Compound & Space group & Functional & Result \\
\hline
V4CuAlC2 & P-6m2, hexagonal & r2SCAN meta-GGA & energy above hull 86 meV/atom; cohesive energy 5.61 eV/atom; states at Fermi level 0.59 per eV per atom; unenhanced Sommerfeld coefficient 11.20 mJ/(mol K²); density 5.71 g/cm³ \\
Ti6PdGe2 & P-62m, hexagonal & r2SCAN meta-GGA & energy above hull 69 meV/atom; cohesive energy 4.97 eV/atom; states at Fermi level 0.55 per eV per atom; unenhanced Sommerfeld coefficient 11.70 mJ/(mol K²); density 6.04 g/cm³ \\
Ba2Ni(OH)6 & P21/c, monoclinic & r²SCAN+U & isochoric heat capacity (50 K) 50 J/(mol K); isochoric heat capacity (100 K) 114 J/(mol K); isochoric heat capacity (200 K) 196 J/(mol K); isochoric heat capacity (298 K) 243 J/(mol K); isochoric heat capacity (600 K) 297 J/(mol K); isochoric heat capacity (1000 K) 321 J/(mol K) \\
MoVSe4 & Pm & PBEsol+DMFT & electronic heat capacity coefficient γ 9.846 mJ/(mol K²) \\
BaRhSn & P21/c & ab initio molecular dynamics (r²SCAN, at a learned potential's melting point) & heat of fusion by ab initio dynamics 57.9 kJ/mol; change of volume on melting 2.7 %; volume of the crystal at the calculated melting point, by ab initio dynamics 30.65 Å³ per atom; density of the melt at the calculated melting point, by ab initio dynamics 6.31 g/cm³; mean diffusion coefficient of the melt's atoms at the calculated melting point, by ab initio dynamics 0.6 10⁻⁵ cm²/s; density of states at the Fermi level of the melt at the calculated melting point, by ab initio dynamics 0.64 per eV and atom \\
Sc2Hf3N4 & P-3m1, trigonal & r2SCAN meta-GGA & vibrational entropy (50 K) 9.9 J/(mol K); vibrational entropy (100 K) 44.1 J/(mol K); vibrational entropy (200 K) 118.8 J/(mol K); vibrational entropy (298 K) 182.7 J/(mol K); vibrational entropy (600 K) 321.3 J/(mol K); vibrational entropy (1000 K) 431.1 J/(mol K) \\
L12 FePd3 & - & PBEsol, harmonic & ratio of the lowest phonon gap's upper edge to its lower (1 if there is no gap) by PBEsol 1; zero-point energy by PBEsol 28.9 meV per atom; vibrational entropy at 298 K by PBEsol 136.8 J/(mol K) \\
CrNiRu & P21/m, monoclinic & r2SCAN meta-GGA & energy above hull 88 meV/atom; cohesive energy 4.72 eV/atom; states at Fermi level 0.86 per eV per atom; unenhanced Sommerfeld coefficient 6.09 mJ/(mol K²); density 9.59 g/cm³ \\
MgNb2Pt9 & P4/mmm & r2SCAN meta-GGA & energy above hull 22 meV/atom; cohesive energy 6.18 eV/atom; states at Fermi level 0.20 per eV per atom; unenhanced Sommerfeld coefficient 5.5 mJ/(mol K²); density 17.5 g/cm³; formation energy with spin-orbit coupling -0.686 eV/atom \\
BaGeSi & P-6m2, hexagonal & r2SCAN meta-GGA & energy above hull 103 meV/atom; cohesive energy 3.97 eV/atom; states at Fermi level 0.54 per eV per atom; unenhanced Sommerfeld coefficient 3.81 mJ/(mol K²); density 4.89 g/cm³ \\
rock-salt CaTe & Fm-3m & r²SCAN+rVV10 & isochoric heat capacity (50 K) 20.8 J/(mol K); isochoric heat capacity (100 K) 37.6 J/(mol K); isochoric heat capacity (200 K) 46.2 J/(mol K); isochoric heat capacity (298 K) 48.2 J/(mol K); isochoric heat capacity (600 K) 49.4 J/(mol K); isochoric heat capacity (1000 K) 49.8 J/(mol K) \\
Pt5Ag3 & C2/m, monoclinic & r2SCAN meta-GGA & energy above hull 54 meV/atom; cohesive energy 4.63 eV/atom; states at Fermi level 0.86 per eV per atom; unenhanced Sommerfeld coefficient 16.16 mJ/(mol K²); density 16.96 g/cm³; formation energy with spin-orbit coupling -0.002 eV/atom \\
Na3ScBr6 & P-31c, trigonal & r²SCAN+rVV10 & isochoric heat capacity (50 K) 114 J/(mol K); isochoric heat capacity (100 K) 189 J/(mol K); isochoric heat capacity (200 K) 231 J/(mol K); isochoric heat capacity (298 K) 241 J/(mol K); isochoric heat capacity (600 K) 247 J/(mol K); isochoric heat capacity (1000 K) 249 J/(mol K) \\
LiLa2Al3 & R-3m, rhombohedral & r2SCAN meta-GGA & energy above hull 8 meV/atom; cohesive energy 3.79 eV/atom; states at Fermi level 0.50 per eV per atom; unenhanced Sommerfeld coefficient 7.08 mJ/(mol K²); density 4.46 g/cm³ \\
Yb4OCl6 & P63mc & r2SCAN meta-GGA & isochoric heat capacity (50 K) 106 J/(mol K); isochoric heat capacity (100 K) 188 J/(mol K); isochoric heat capacity (200 K) 242 J/(mol K); isochoric heat capacity (298 K) 258 J/(mol K); isochoric heat capacity (600 K) 271 J/(mol K); isochoric heat capacity (1000 K) 273 J/(mol K) \\
LaY2Te4 & Cmcm, orthorhombic & r²SCAN+rVV10 & energy above hull 20 meV/atom; cohesive energy 5.00 eV/atom; states at Fermi level 0.40 per eV per atom; unenhanced Sommerfeld coefficient 6.65 mJ/(mol K²); density 5.93 g/cm³; formation energy with spin-orbit coupling -1.719 eV/atom \\
BaCaS2 & R-3m & PET-OMAD-S (machine-learned potential) & entropy at 298.15 K 137.52 J/(mol K) \\
Ta2Ti & P63/mmc, hexagonal & PBEsol+DMFT & electronic heat capacity coefficient γ 10.752 mJ/(mol K²) \\
Sr2AgGe3 & Fmmm, orthorhombic & r2SCAN meta-GGA & energy above hull 0.0 meV/atom; cohesive energy 3.62 eV/atom; states at Fermi level 0.14 per eV per atom; unenhanced Sommerfeld coefficient 1.98 mJ/(mol K²); density 5.49 g/cm³ \\
TiMoSe2Te2 & P3m1, trigonal & PBEsol+DMFT & electronic heat capacity coefficient γ 4.464 mJ/(mol K²) \\
CuInGa & P4/nmm & r2SCAN meta-GGA & energy above hull 29 meV/atom; cohesive energy 3.10 eV/atom; states at Fermi level 0.31 per eV per atom; unenhanced Sommerfeld coefficient 2.16 mJ/(mol K²); density 7.48 g/cm³ \\
CaAgSb & Pnma, orthorhombic & r2SCAN meta-GGA & vibrational entropy (50 K) 22.5 J/(mol K); vibrational entropy (100 K) 55.8 J/(mol K); vibrational entropy (200 K) 101.1 J/(mol K); vibrational entropy (298 K) 129.6 J/(mol K); vibrational entropy (600 K) 181.2 J/(mol K); vibrational entropy (1000 K) 219.3 J/(mol K) \\
Sr3Ni2In3 & Cmcm, orthorhombic & r2SCAN meta-GGA & energy above hull 89 meV/atom; cohesive energy 3.07 eV/atom; states at Fermi level 0.52 per eV per atom; unenhanced Sommerfeld coefficient 9.84 mJ/(mol K²); density 5.59 g/cm³ \\
MgAu4Bi5 & C2/m & r²SCAN+rVV10 & energy above hull 125 meV/atom; cohesive energy 3.02 eV/atom; states at Fermi level 0.31 per eV per atom; unenhanced Sommerfeld coefficient 7.2 mJ/(mol K²); density 11.67 g/cm³; formation energy with spin-orbit coupling -0.016 eV/atom \\